{"compound": "CuK5O2Te", "space_group": "P4/mmm", "method": "r²SCAN+rVV10", "cell volume [Å³]": 253.1, "number of formula units Z": 1}
{"compound": "BaFe2GeSe6", "space_group": "P-1", "method": "DFT-r2SCAN", "unit cell volume [Å³]": 1100, "number of atoms in the cell": 40}
{"compound": "B2O23Si8Zn4", "space_group": "C2", "method": "DFT-r2SCAN", "conventional cell volume (74 atoms) [Å³]": 1061}
{"compound": "In4NSb3", "space_group": "P3m1", "method": "PET-MAD-S 1.6 (machine-learned potential)", "cell volume V [Å³]": 237.5, "number of formula units Z": 1}
{"compound": "NdSF", "space_group": "P4/nmm", "method": "DFT-r2SCAN", "volume of the unit cell (6 atoms) [Å³]": 106.6}
{"compound": "AsMn2NaTe", "space_group": "P2/m", "method": "r²SCAN+rVV10", "cell volume V [Å³]": 239.9, "number of formula units Z": 2}
{"compound": "Cs2F6RbSc", "space_group": "Fm-3m", "method": "TM", "unit-cell volume [Å³]": 808.8, "number of atoms in the cell": 40}
{"compound": "Cl6FeKMn", "space_group": "P312", "method": "r²SCAN+U+rVV10", "volume of the unit cell [Å³]": 238.0, "number of formula units Z": 1, "volume per atom [Å³]": 26.45}
{"compound": "Cr2ZnGa", "space_group": "I4/mmm", "method": "DFT-PBEsol", "remark": "doubtful", "unit cell volume (16 atoms) [Å³]": 207.6, "volume per atom [Å³]": 12.98}
{"compound": "fcc Pd", "method": "EAM (force field)", "volume of the unit cell (4 atoms) [Å³]": 58.86, "volume per atom [Å³]": 14.72}
{"compound": "L12-ordered CrPt3", "method": "DFT-HSE06", "conventional cell volume (Z = 1) [Å³]": 59.17}
{"compound": "Sc2Ag5Al", "space_group": "R-3m", "method": "DFT-PBE", "cell volume V (hexagonal axes) [Å³]": 441.3, "number of atoms in the cell": 24, "volume per atom [Å³]": 18.39}
{"compound": "CaNNaOSn", "space_group": "P6_3mc", "method": "r²SCAN+rVV10", "conventional cell volume (Z = 2) [Å³]": 160.8}
{"compound": "KCuO2", "space_group": "Pmmm", "method": "r²SCAN+U", "unit cell volume (4 atoms) [Å³]": 56.16}
{"compound": "NaS2Sc", "space_group": "R-3m", "method": "PET-OMAD-S (machine-learned potential)", "unit cell volume (hexagonal axes, Z = 3) [Å³]": 235.9, "volume per atom [Å³]": 19.66}
{"compound": "KO3SbSr", "space_group": "R3m", "method": "r²SCAN+rVV10", "volume of the conventional unit cell (hexagonal axes) [Å³]": 354.6, "number of formula units Z": 3, "volume per atom [Å³]": 19.70}